According to MACE-MPA-0 (machine-learned potential), NbPd2 (I4/mmm) has a unit-cell volume (Z = 2) of 98.81 Å³.
According to r2SCAN meta-GGA, MgAu3Al (Pmmm) has a cell volume V (Z = 1) of 90.50 Å³.
According to r²SCAN+rVV10, Ti(CO3)2 (R-3) has a volume of the conventional unit cell (hexagonal axes, 27 atoms) of 298.6 Å³ and a volume per atom of 11.06 Å³.
According to r²SCAN+rVV10+SOC, Na2LaBiTeS3 (Pm) has a cell volume of 212.0 Å³, a number of atoms in the cell of 8 and a volume per atom of 26.50 Å³.
According to optPBE-vdW, Lu6IrTe2 (P-62m) has a unit cell volume of 228.9 Å³ and a number of formula units Z of 1.
At the GGA-PBEsol level, cubic PbTiO3 (Pm-3m) shows a conventional cell volume (5 atoms) of 60.30 Å³.
According to GGA-PBEsol, Ga4AlP5 (I-4) has a volume of the unit cell of 403.5 Å³, a number of formula units Z of 2 and a volume per atom of 20.18 Å³.
At the GGA-PBE level, SnCSi2O8 (C2) shows a cell volume of 305.7 Å³ and a number of atoms in the cell of 24.
At the SevenNet-0 (machine-learned potential) level, Mg4IrCu3 (P4/mmm) shows a unit cell volume of 123.4 Å³ and a number of formula units Z of 1.
At the HSEsol level, WZn6 (Fm-3m) shows a unit cell volume (28 atoms) of 439.1 Å³.
At the r2SCAN meta-GGA level, Pr3HoO6 (Ia-3) shows a unit cell volume (80 atoms) of 1357 Å³.
According to r²SCAN+D3(BJ), InAlO3 (R-3c) has a volume of the unit cell (hexagonal axes, Z = 6) of 294.7 Å³ and a volume per atom of 9.822 Å³.
According to r2SCAN meta-GGA, Pt4Zn3Al (I4/mmm) has a unit cell volume of 226.7 Å³, a number of atoms in the cell of 16 and a volume per atom of 14.17 Å³.
At the r²SCAN+D4 level, H2CdO2 (P3m1) shows a volume of the unit cell of 51.45 Å³, a number of atoms in the cell of 5 and a volume per atom of 10.29 Å³.
According to PBE+U, Ba4MnFeO6 (Cc) has a unit cell volume (48 atoms) of 874.6 Å³.
According to DFT-LDA, Y2CdSe4 (Fd-3m) has a unit cell volume (56 atoms) of 1512 Å³.
At the GGA-PBEsol level, Pb3ZrNb2O9 (Cmmm) shows a unit cell volume of 405.3 Å³, a number of formula units Z of 2 and a volume per atom of 13.51 Å³.
At the GGA-PBEsol level, TiRh2Al (Fm-3m) shows a unit cell volume of 221.4 Å³, a number of formula units Z of 4 and a volume per atom of 13.83 Å³.
According to GGA-PBEsol, IrPO4 (I41md) has a cell volume V (Z = 4) of 225.4 Å³.
According to r2SCAN meta-GGA, Pt5InSn (P4/mmm) has a volume of the conventional unit cell of 122.7 Å³, a number of atoms in the cell of 7 and a volume per atom of 17.53 Å³.
According to MACE-MPA-0 (machine-learned potential), LaBiAl2O6 (I-42m) has a unit cell volume (Z = 2) of 223.7 Å³.
At the r2SCAN meta-GGA level, Y2Zn15Al2 (R-3m) shows a cell volume V (hexagonal axes) of 889.8 Å³ and a number of formula units Z of 3.
According to SevenNet-l3i5 (machine-learned potential), Ruddlesden-Popper Ba2SnO4 (I4/mmm) has a unit-cell volume (Z = 2) of 239.9 Å³.
At the r²SCAN+D3 level, PdSe (P4_2/mbc) shows a unit cell volume of 948.0 Å³ and a number of atoms in the cell of 48.
According to MS0, CsCl-type CoSi has a unit cell volume (Z = 1) of 21.14 Å³.
At the HSE06+D3 level, HfBr2 (P6_3/mmc) shows a unit cell volume of 138.0 Å³ and a number of atoms in the cell of 6.
At the r2SCAN meta-GGA level, Ba2ScF7 (Immm) shows a conventional cell volume of 293.4 Å³ and a number of atoms in the cell of 20.
At the GGA-PBEsol level, HfZrSi2O8 (Amm2) shows a volume of the conventional unit cell of 267.2 Å³ and a number of atoms in the cell of 24.
According to r²SCAN-L, ZrRuCoGa (F-43m) has a unit cell volume (Z = 4) of 234.1 Å³ and a volume per atom of 14.63 Å³.
According to GGA-PBEsol, MgSn2PbTe4 (P2/m) has a conventional cell volume of 244.4 Å³ and a number of formula units Z of 1.
At the PET-OMat-S (machine-learned potential) level, Nb3Si2 (P4/mbm) shows a volume of the unit cell (Z = 2) of 160.9 Å³ and a volume per atom of 16.09 Å³.
According to HSE06+D3, Zn2SeCl2 (P-3m1) has a unit cell volume of 104.3 Å³ and a number of formula units Z of 1.